{"formula": "Pt3AgCu2Al2", "sg": "Pmmm, No. 47", "xc": "r2SCAN meta-GGA", "elastic-constant Debye temperature T_D [K]": 334.9}
{"formula": "ordered W0.5Mo0.5SSe", "sg": "C2/m, No. 12", "case": "two-dimensional structure, 2 layers", "xc": "rev-vdW-DF2", "surface EA [eV]": 4.54}
{"formula": "RbHoSe2", "sg": "R-3m", "xc": "r2SCAN+rVV10", "ΔE_f [eV atom⁻¹]": -2.04}
{"formula": "CoPO3F·3H2O", "sg": "P-1, No. 2", "xc": "r2SCAN+U+rVV10 shifted to the HSE06 gap", "long-wavelength index of refraction": 1.55, "high-frequency dielectric constant": 2.42, "refractive index n (λ = 589 nm)": 1.57, "Δn (long-wavelength limit)": 0.036, "589 nm birefringence": 0.038, "reciprocal dispersive power": 75}
{"formula": "Zr3P", "sg": "Pnma, No. 62", "xc": "r2SCAN meta-GGA", "shortest Zr–P distance [Å]": 2.69}
{"formula": "InGaAl8N10", "sg": "P4/m", "xc": "r2SCAN+rVV10", "remark": "doubtful: it includes the strain energy of another functional's geometry", "energy of mixing ΔE_mix (reference states: GaAl4N5 and InAl4N5, both in space group I4/m) [meV/atom]": 11.73}
{"formula": "AgIr(SO4)2", "sg": "C2/m, No. 12", "case": "substitutional carbon impurity at the oxygen site, site 8j at 0.02 0.26 0.29, in the growth that favours it most", "xc": "r2SCAN with HSE06 band edges", "formation energy E_f of the defect with charge +1 for a Fermi level at the top of the valence band [eV]": 3.76, "formation energy E_f of the defect with charge 0 for a Fermi level at the top of the valence band [eV]": 4.54, "formation energy E_f of the defect with charge -1 for a Fermi level at the top of the valence band [eV]": 6.80}
{"formula": "TiCrP", "sg": "P-62m, No. 189", "xc": "r2SCAN with spin–orbit coupling", "MAE/V [MJ/m³]": 0.091, "MCA energy [meV per magnetic atom]": 0.022, "spin-only saturation magnetization μ₀M_s [T]": 0.08}
{"formula": "ZrS2", "sg": "R-3m", "case": "electrons", "xc": "HSE06 with spin–orbit coupling", "max. power factor/τ (T = 300 K) [×10¹⁰ W/(m K² s)]": 14, "max. power factor/τ (T = 600 K) [×10¹⁰ W/(m K² s)]": 38, "max. power factor/τ (T = 900 K) [×10¹⁰ W/(m K² s)]": 70}
{"formula": "Rh2CuPb", "sg": "Fm-3m, No. 225", "xc": "vdW-DF-cx", "density of states within about 0.2 eV of the Fermi energy [states/eV per atom]": 0.403, "mean Fermi velocity ⟨v_F⟩ [10⁵ m/s]": 5.036}
{"formula": "Cu2WTe4", "sg": "P-42m, No. 111", "xc": "r2SCAN+rVV10", "Te 5p electron count per atom (filled states)": 4.3, "occupied Te 5p band centre relative to the VBM [eV]": -2.94}
{"formula": "LiTl4Ni4O12", "sg": "P1", "xc": "r2SCAN+U", "total magnetic moment per atom [Bohr magnetons per atom]": 0.24}
{"formula": "PbCdOF2", "sg": "Cmcm, No. 63", "xc": "r2SCAN+rVV10", "shortest Cd–O distance [Å]": 2.17, "shortest Pb–O distance [Å]": 2.33, "shortest Cd–F distance [Å]": 2.35}
{"formula": "TiAsTe", "sg": "Immm", "case": "neutral Ti vacancy, Ti-rich", "xc": "r2SCAN meta-GGA", "defect formation energy without geometry optimisation [eV]": 4.41, "ΔM_net [μ_B]": 0.0}
{"formula": "Mo2Te3Se", "sg": "Pm", "xc": "r2SCAN+rVV10", "absorptive part of the interband relative permittivity at 3 eV": 15, "absorptive part of the interband relative permittivity at 5 eV": 11}
{"formula": "RhSbSe4", "sg": "C2/m", "xc": "r2SCAN+rVV10", "C44 [GPa]": 54.3, "C55 [GPa]": 17.6, "C66 [GPa]": 11.2, "C15 [GPa]": -2.2, "C25 [GPa]": -2.5, "C35 [GPa]": -19.5}
{"formula": "Co2Pd2Ni3", "sg": "Cm, No. 8", "xc": "r2SCAN meta-GGA", "unit-cell edge length a [Å]": 8.098, "b-axis length [Å]": 3.663, "length of lattice vector c [Å]": 5.727, "ρ_calc [g/cc]": 10.01, "average distance from each atom to its closest neighbor [Å]": 2.513, "cell angle beta (conventional cell) [degrees]": 98.38}
{"formula": "HfMo2S8", "sg": "P-3m1, No. 164", "xc": "DFT-LDA", "calculated energy gap [eV]": 0.52}
{"formula": "ordered Ga0.625Al0.375Te0.125Se0.875", "sg": "P3m1, No. 156", "case": "-0.75% biaxial strain in the (0001) plane", "xc": "HSE06+D3(BJ)", "volume per atom [Å^3/atom]": 24.0}
{"formula": "Ca2As", "sg": "I4/mmm", "case": "(110) surface, ending in half a plane of Ca over CaAs", "xc": "r2SCAN+rVV10", "change in distance of the outermost Ca atoms from the slab midplane on relaxation [Å]": -0.05}
{"formula": "KCuU2V2O12", "sg": "Pc, No. 7", "xc": "r2SCAN meta-GGA", "volume per atom [Å^3/atom]": 16.2}
{"formula": "Y4RuIn", "sg": "F-43m, No. 216", "xc": "r2SCAN meta-GGA", "number of interstitial electrons per formula unit": 0.07}
{"formula": "10H-silicon carbide", "sg": "P3m1, No. 156", "experimental value": "SiC (3C, F-43m): formation enthalpy -62.7 kJ/mol (298 K)", "xc": "r2SCAN meta-GGA", "ΔE_f [eV atom⁻¹]": -0.29}
{"formula": "ZnSn(Sb1−xPx)2 (x = 0.625)", "sg": "I-42d, No. 122", "case": "disordered solid solution", "xc": "HSE06 hybrid DFT", "E_g to the CB edge at the BZ-boundary k-point (0.5, 0.5, 0) [eV]": 1.20, "band gap from the valence band maximum to the conduction band edge near k = (0, 0, 0.69) [eV]": 1.43, "E_g to the CB edge at the BZ-boundary k-point (0, 0, 1) [eV]": 1.46}
{"formula": "La6Sb5Te", "sg": "C2/m, No. 12", "xc": "r2SCAN+rVV10", "N(E_F) [per eV per atom]": 0.23}
{"formula": "Ta4GaGeC2", "sg": "P-6m2, No. 187", "xc": "SOGGA", "ΔE_f [eV atom⁻¹]": -0.58}
{"formula": "BaMgRh", "sg": "P4/nmm, No. 129", "xc": "r2SCAN meta-GGA", "ΔE_f [eV atom⁻¹]": -0.29}
{"formula": "BiScUO6", "sg": "P-31c, No. 163", "xc": "r2SCAN meta-GGA", "electron DOS effective mass [mₑ]": 24, "effective density of states at the conduction band edge at 300 K [cm^-3]": 3e+21, "energy distance from the lowest conduction band to the next [eV]": 0.00, "hole effective mass [mₑ]": 1.3, "m_dh* [mₑ]": 1.5, "effective density of states in the valence band at 300 K [cm^-3]": 4.5e+19}
{"formula": "NH4AlBP2O8(OH)", "sg": "P21/c", "xc": "r2SCAN meta-GGA", "mean Bader atomic volume of nitrogen [Å^3]": 15.3, "mean Bader atomic volume of hydrogen [Å^3]": 2.7, "mean Bader atomic volume of aluminum [Å^3]": 3.2, "mean Bader atomic volume of boron [Å^3]": 1.1, "mean Bader atomic volume of phosphorus [Å^3]": 2.7, "mean Bader atomic volume of oxygen [Å^3]": 15.0}
{"formula": "Nb3TeI3Cl4", "sg": "P3m1, No. 156", "xc": "DD-r2SCANH with spin-orbit coupling", "lowest direct band-to-band transition energy minus band gap in DD-r2SCANH [eV]": 0.00}
{"formula": "Ti2WPd", "sg": "P4/mmm", "xc": "r2SCAN meta-GGA", "unscreened Drude plasma energy [eV]": 4.96, "smallest principal Drude plasma energy ħω_p [eV]": 4.29, "first (lowest) plasmon energy [eV]": 13.84, "quasi-static Q_LSPR (−ε_1/ε_2) at 633 nm": 0.07, "fraction of incident sunlight absorbed by an opaque specimen [%]": 36, "daylight transmittance of a 10 nm film [%]": 12}
{"formula": "RuIn3", "sg": "P4_2/mnm, No. 136", "case": "hole-type charge carriers", "xc": "HSE06 with spin–orbit coupling", "Seebeck coefficient S at T = 300 K and doping concentration 1e+18 cm⁻³ [uV/K]": 484, "Seebeck coefficient S at T = 300 K and doping concentration 1e+19 cm⁻³ [uV/K]": 290, "Seebeck coefficient S at T = 300 K and doping concentration 1e+20 cm⁻³ [uV/K]": 119, "Seebeck coefficient S at T = 300 K and doping concentration 1e+21 cm⁻³ [uV/K]": 50}